r2SCAN+rVV10 run on Sc5Ge3(0001) [P63/mcm] on top of Cu(100) [Fm-3m], fit 2 finished: W_sep = 2.88 J/m^2, d_min (film–substrate) = 2.35 Å, contact potential difference (CPD) = -1.91 eV
optB88-vdW run on fluorite-type PtSn2 in Fm-3m, No. 225, -1% biaxial strain in the (111) plane (remark: without LO-TO splitting) finished: highest-frequency Γ mode without LO–TO splitting = 132 cm⁻¹
PBEsol run on SrCuRuGe2 in I-4m2, No. 119 finished: resistivity ρ at 300 K = 37.6 uOhm cm
r²SCAN run on La2Cu6P5 in I4/mmm, No. 139 (remark: metallic, and in good metals electrons carry most of the heat) finished: bulk/shear modulus ratio = 2.49, speed of sound (longitudinal) = 5.05 km s⁻¹, speed of sound (transverse waves) = 2.58 km s⁻¹, mean sound velocity v_m = 2.89 km s⁻¹, Debye temperature = 340 K, κ_ph,min = 0.88 W/(m K)
r2SCAN with HSE06 band edges run on Ba2TiSnO6 in Fm-3m, No. 225, vacancy on the Ba sublattice finished: trap level E_t − E_v (−1/−2) = 0.69 eV, trap depth E_c − E_t (−1/−2) = 3.80 eV
r²SCAN run on NiPt3Ga in Cmcm finished: largest atomic magnetic moment = 0.87 Bohr magnetons, magnetisation μ_0M = 0.20 T, absolute value of the spin polarization at E_F = 34 %, lowest energy among non-FM spin configurations, referenced to FM = 10 meV per magnetic atom
r2SCAN+rVV10 run on Y3Ag3Bi4 in I-43d finished: electron DOS effective mass = 0.63 mₑ, 300 K effective density of conduction-band states N_C = 1.3e+19 cm⁻³, energy difference between the first and second conduction bands = 0.00 eV, hole effective mass = 0.82 mₑ, density-of-states mass m_d* for holes = 4.3 mₑ, effective density of states at the valence band edge at 300 K = 2.2e+20 cm⁻³
r2SCAN+SOC run on Cs2LiAl3F12 in R-3m, electrons finished: absolute Seebeck coefficient S(T = 600 K) at doping level N = 1e+18 cm⁻³ = -495 uV/K, absolute Seebeck coefficient S(T = 600 K) at doping level N = 1e+19 cm⁻³ = -300 uV/K, absolute Seebeck coefficient S(T = 600 K) at doping level N = 1e+20 cm⁻³ = -125 uV/K
PBEsol run on TaWIr6 in P4/mmm finished: softest optical mode frequency at q = 0 (negative if unstable) = 113.2 cm⁻¹, phonon resistivity ρ_ph perpendicular to c at T = 300 K = 10.20 uOhm cm, ρ_c (phonon-limited, 300 K) = 9.911 uOhm cm, electron-phonon interaction constant lambda = 0.276, electron mean free path at 300 K = 13.57 nm
r²SCAN run on FeAl2 in Cmcm finished: calculated E_g = 0.00 eV
r2SCAN+rVV10 run on MoP(10-10) [P-6m2] on top of GdVO4(110) [I41/amd] (remark: this method failed a lab check: work of separation) finished: W_sep = 0.58 J/m^2
r2SCAN+U run on Ca2Co2O5 in P2/c, No. 13 finished: convex hull distance ΔE_hull = 61 meV atom⁻¹, crystallographic density D_x = 4.23 g/cm^3
r²SCAN run on MgV2O6 in C2/c finished: static dielectric constant κ = 8.3
HSE06 run on Sn2O3 (tin sesquioxide) in P21/c, No. 14, neutral vacancy on the O sublattice, O-rich finished: ΔE_f = 4.14 eV
HSE06 run on perovskite CaZrS3 in Pnma, Ni on Zr's site (remark: further charges may be stable) finished: trap level E_t − E_v (−1/−2) = 0.21 eV, trap depth E_c − E_t (−1/−2) = 1.81 eV
r²SCAN run on Sr3Zn2Al7 in R-3m, No. 166 finished: PDOS(E_F) of strontium 4d orbitals per eV per atom of Sr = 0.42, PDOS(E_F) of zinc 3d orbitals per eV per atom of Zn = 0.011, PDOS(E_F) of aluminum 3p orbitals per eV per atom of Al = 0.31